Compound & Theory & Remark & Result \\
\hline
amorphous Mo52Ta26Si22 & DFT-r2SCAN & a learned potential made the glass & vibrational specific heat (harmonic, T = 500 K) 0.234 J/(g K); vibrational specific heat (harmonic, T = 600 K) 0.236 J/(g K) \\
amorphous Si30.2Al4.5O61.3N3.9 & r2SCAN+rVV10 & a learned potential made the glass & vibrational specific heat (harmonic, T = 100 K) 0.250 J/(g K); vibrational specific heat (harmonic, T = 150 K) 0.404 J/(g K); vibrational specific heat (harmonic, T = 200 K) 0.534 J/(g K); vibrational specific heat (harmonic, T = 250 K) 0.644 J/(g K); vibrational specific heat (harmonic, T = 300 K) 0.737 J/(g K); vibrational specific heat (harmonic, T = 400 K) 0.878 J/(g K) \\
amorphous Ta19.8Al5.9Hf5.3O69 & r2SCAN+rVV10 & a learned potential made the glass & vibrational specific heat (harmonic, T = 100 K) 0.129 J/(g K); vibrational specific heat (harmonic, T = 150 K) 0.193 J/(g K); vibrational specific heat (harmonic, T = 200 K) 0.243 J/(g K); vibrational specific heat (harmonic, T = 250 K) 0.282 J/(g K); vibrational specific heat (harmonic, T = 300 K) 0.312 J/(g K); vibrational specific heat (harmonic, T = 400 K) 0.352 J/(g K) \\
amorphous Sb30Ge9Se61 & r2SCAN+rVV10 & a learned potential made the glass & vibrational specific heat (harmonic, T = 100 K) 0.203 J/(g K); vibrational specific heat (harmonic, T = 150 K) 0.235 J/(g K); vibrational specific heat (harmonic, T = 200 K) 0.250 J/(g K); vibrational specific heat (harmonic, T = 250 K) 0.258 J/(g K); vibrational specific heat (harmonic, T = 300 K) 0.262 J/(g K); vibrational specific heat (harmonic, T = 400 K) 0.267 J/(g K) \\
amorphous Si63Li25Na12 oxide & r2SCAN+rVV10 & a learned potential made the glass & vibrational specific heat (harmonic, T = 100 K) 0.318 J/(g K); vibrational specific heat (harmonic, T = 150 K) 0.495 J/(g K); vibrational specific heat (harmonic, T = 200 K) 0.640 J/(g K); vibrational specific heat (harmonic, T = 250 K) 0.757 J/(g K); vibrational specific heat (harmonic, T = 300 K) 0.853 J/(g K); vibrational specific heat (harmonic, T = 400 K) 0.995 J/(g K) \\
amorphous Si16.6Al12.1La11.7O40.5N19 & r2SCAN+rVV10 & a learned potential made the glass & vibrational specific heat (harmonic, T = 100 K) 0.188 J/(g K); vibrational specific heat (harmonic, T = 150 K) 0.288 J/(g K); vibrational specific heat (harmonic, T = 200 K) 0.371 J/(g K); vibrational specific heat (harmonic, T = 250 K) 0.439 J/(g K); vibrational specific heat (harmonic, T = 300 K) 0.493 J/(g K); vibrational specific heat (harmonic, T = 400 K) 0.571 J/(g K) \\
amorphous Si30.4Ca7.2Al4.6O23.7N34.1 & r2SCAN+rVV10 & a learned potential made the glass & vibrational specific heat (harmonic, T = 100 K) 0.214 J/(g K); vibrational specific heat (harmonic, T = 150 K) 0.366 J/(g K); vibrational specific heat (harmonic, T = 200 K) 0.500 J/(g K); vibrational specific heat (harmonic, T = 250 K) 0.613 J/(g K); vibrational specific heat (harmonic, T = 300 K) 0.707 J/(g K); vibrational specific heat (harmonic, T = 400 K) 0.846 J/(g K) \\
amorphous cobalt-iron-phosphorus (61 at.% Co, 23 at.% Fe and 16 at.% P) & DFT-r2SCAN & a learned potential made the glass & vibrational specific heat (harmonic, T = 500 K) 0.448 J/(g K); vibrational specific heat (harmonic, T = 600 K) 0.453 J/(g K) \\